DFT results

| Compound | Space group | Functional | Plasma frequency ωp [eV] | RMS Fermi velocity [×10⁵ m/s] | ρ0λ product [×10⁻¹⁶ Ω m²] | Minimum plasma frequency [eV] | Maximum plasma frequency [eV] | ρλ product along the best axis [×10⁻¹⁶ Ω m²] |
|---|---|---|---|---|---|---|---|---|
| orthorhombic BaCoPuS₃ | Cmcm, No. 63 | r2SCAN | 0.79 | 1.55 | 141 | 0.24 | 1.29 | 55.1 |
| monoclinic Ti₂SbS₆ | C2/m, No. 12 | r²SCAN+rVV10 | 2.00 | 3.84 | 48.8 | 0.45 | 2.85 | 26.3 |
| rhombohedral Y₂Mg₁₅Zn₂ | R-3m, No. 166 | r2SCAN | 3.29 | 5.09 | 24.9 | 3.18 | 3.50 | 22.4 |
| Y2Ni3PdSi4 | P-4m2 | r2SCAN | 4.93 | 5.45 | 11.4 | 4.14 | 5.29 | 9.75 |
| orthorhombic NiRhZn₃ | Cmcm, No. 63 | r2SCAN | 4.53 | 5.77 | 16.4 | 4.30 | 4.83 | 14.0 |
| monoclinic V₂RuRh₃ | P2/m, No. 10 | r2SCAN | 4.32 | 3.61 | 10.4 | 2.94 | 5.10 | 7.61 |
| LiEuGdS3 | C2/m | r2SCAN | 0.61 | 1.21 | 326 | 0.07 | 0.75 | 185 |
| Sc3AuZn8 | R3m | r2SCAN | 2.97 | 3.46 | 20.5 | 2.70 | 3.10 | 18.4 |